Task: estimate the HSE06 with spin–orbit coupling result for electrons in Li2TaO3 in C2/m.
Answer: Seebeck coefficient (1e+18 cm⁻³ doping, 600 K) -718 uV/K, Seebeck coefficient (1e+19 cm⁻³ doping, 600 K) -520 uV/K, Seebeck coefficient (1e+20 cm⁻³ doping, 600 K) -323 uV/K and Seebeck coefficient (1e+21 cm⁻³ doping, 600 K) -135 uV/K